Calculations on SiMoTa<sub>2</sub>O<sub>8</sub> (space group #115) with PET-OMat-S (machine-learned potential) yield a unit cell volume (Z = 1) of 127.5 Å³ and a volume per atom of 10.62 Å³.

With PBEsol, we obtain for In2Ga3Sb5 (space group R3m) a unit cell volume (hexagonal axes) of 930.0 Å³ and a number of formula units Z of 3.

Calculations on SrZnGe (space group P63/mmc) with r²SCAN yield a unit-cell volume of 294.8 Å³ and a number of atoms in the cell of 12.

Calculations on NaHf<sub>3</sub>Pd<sub>4</sub>Pt (space group #129) with r2SCAN+rVV10 yield a unit cell volume of 329.0 Å³, a number of formula units Z of 2 and a volume per atom of 18.28 Å³.

Calculations on Si (space group #55) with PET-OMAD-S (machine-learned potential) yield a cell volume V of 332.8 Å³ and a number of atoms in the cell of 16.

With r²SCAN, we obtain for Hf<sub>8</sub>Ru<sub>3</sub>Au (space group #123) a cell volume V (12 atoms) of 227.2 Å³.

Calculations on Ce<sub>3</sub>Th<sub>4</sub>O<sub>14</sub> (space group #12) with r2SCAN+rVV10 yield a unit-cell volume of 588.4 Å³, a number of atoms in the cell of 42 and a volume per atom of 14.01 Å³.

With rev-vdW-DF2, we obtain for Se<sub>2</sub>O (space group #5) a volume of the conventional unit cell (6 atoms) of 114.2 Å³.

With r2SCAN+D3(BJ)-ATM, we obtain for Ga<sub>7</sub>NAs<sub>6</sub> (space group #146) a conventional cell volume (hexagonal axes, Z = 3) of 858.2 Å³ and a volume per atom of 20.43 Å³.

With r2SCAN+U, we obtain for MnCrSbF<sub>6</sub> (space group #15) a unit cell volume of 586.4 Å³, a number of formula units Z of 4 and a volume per atom of 16.29 Å³.

With HSE06, we obtain for Ba<sub>2</sub>PtI (space group #11) a cell volume V of 299.1 Å³ and a number of formula units Z of 2.

With CHGNet 0.3.0 (machine-learned potential), we obtain for BaPd<sub>2</sub>P<sub>2</sub> (space group #123) a cell volume V (Z = 1) of 108.5 Å³ and a volume per atom of 21.69 Å³.

Calculations on ZrS<sub>2</sub> (space group #12) with PBEsol yield a conventional cell volume (18 atoms) of 398.5 Å³ and a volume per atom of 22.14 Å³.

Calculations on ScAlSi<sub>2</sub> (space group #164) with PBEsol+U yield a unit cell volume (8 atoms) of 139.6 Å³.

With r2SCAN+rVV10, we obtain for C<sub>8</sub>H<sub>18</sub>N<sub>2</sub>S (space group #2) a conventional cell volume of 492.4 Å³ and a number of formula units Z of 2.

With r2SCAN+rVV10, we obtain for Ba<sub>4</sub>As<sub>2</sub>S (space group #227) a unit cell volume of 2442 Å³ and a number of atoms in the cell of 56.

Calculations on CdSnSe<sub>2</sub> (space group #12) with PBEsol yield a cell volume V (8 atoms) of 193.5 Å³.

Calculations on Hf2TaGa2 (space group P4/mbm) with r²SCAN yield a volume of the conventional unit cell (10 atoms) of 181.7 Å³.

Calculations on NiGaGe (space group P4/nmm) with PBEsol yield a volume of the conventional unit cell of 86.17 Å³ and a number of atoms in the cell of 6.

With GAM, we obtain for Au<sub>4</sub>Al (space group #65) a conventional cell volume of 194.6 Å³ and a number of atoms in the cell of 10.

Calculations on HfTiSe<sub>4</sub> (space group #31) with r²SCAN yield a unit cell volume of 305.3 Å³ and a number of formula units Z of 2.

With PBEsol, we obtain for GaBN2 (space group Pmc21) a conventional cell volume (Z = 2) of 66.73 Å³.

With HSE06, we obtain for SrMo2O4 (space group P-1) a volume of the conventional unit cell (Z = 2) of 178.6 Å³.

With MACE-MPA-0 (machine-learned potential), we obtain for CuCl (space group #129) a volume of the conventional unit cell of 91.80 Å³ and a number of formula units Z of 2.

With SevenNet-0 (machine-learned potential), we obtain for PdCo<sub>6</sub>AgIn<sub>4</sub> (space group #25) a volume of the unit cell of 203.7 Å³ and a number of formula units Z of 1.

With r2SCAN+rVV10, we obtain for LiIn<sub>2</sub>AsTeSe (space group #44) a conventional cell volume (Z = 2) of 343.9 Å³.

Calculations on BaAu<sub>2</sub> (space group #191) with HSE06 yield a unit-cell volume (3 atoms) of 86.35 Å³.

With RPBE, we obtain for bcc Nb a unit cell volume (2 atoms) of 36.76 Å³ and a volume per atom of 18.38 Å³.

Calculations on Y<sub>3</sub>ScAg<sub>2</sub> (space group #123) with r²SCAN yield a unit cell volume of 153.6 Å³ and a number of atoms in the cell of 6.

With PET-OMat-S (machine-learned potential), we obtain for Mg<sub>3</sub>Zn<sub>2</sub>CdTe<sub>6</sub> (space group #157) a unit cell volume (Z = 1) of 397.4 Å³.

With MACE-MPA-0 (machine-learned potential), we obtain for CrRu<sub>2</sub>MoN<sub>4</sub> (space group #156) a unit cell volume of 78.31 Å³, a number of atoms in the cell of 8 and a volume per atom of 9.788 Å³.

Calculations on MgCdZn<sub>4</sub>O<sub>6</sub> (space group #25) with PBEsol yield a unit cell volume (12 atoms) of 149.0 Å³ and a volume per atom of 12.42 Å³.